Computed values

[DFT (PBEsol)] Ni2AuSn2 (P3m1, No. 156): unit cell volume (5 atoms) = 83.32 Å³, volume per atom = 16.66 Å³
[DFT (PBEsol)] ScInAl2O6 (Cm, No. 8): unit cell volume = 230.8 Å³, number of atoms in the cell = 20
[SevenNet-l3i5 (machine-learned potential)] V2RuFe (P4/mmm, No. 123): unit cell volume = 51.04 Å³, number of atoms in the cell = 4, volume per atom = 12.76 Å³
[SevenNet-l3i5 (machine-learned potential)] ZrWAl6 (C2/m, No. 12): unit cell volume = 259.0 Å³, number of formula units Z = 2
[SCAN+rVV10] CaSiF6 (Fm-3m): unit cell volume = 483.8 Å³, number of formula units Z = 4
[DFT (PBE)] ScYO3 (R32): unit cell volume (hexagonal axes) = 398.8 Å³, number of atoms in the cell = 30
[r2SCAN meta-GGA] Sb2S3 (R-3m, No. 166): unit cell volume (hexagonal axes, Z = 3) = 380.9 Å³
[r2SCAN+U+rVV10] CsCoO2 (P21/c): unit cell volume (16 atoms) = 300.8 Å³, volume per atom = 18.80 Å³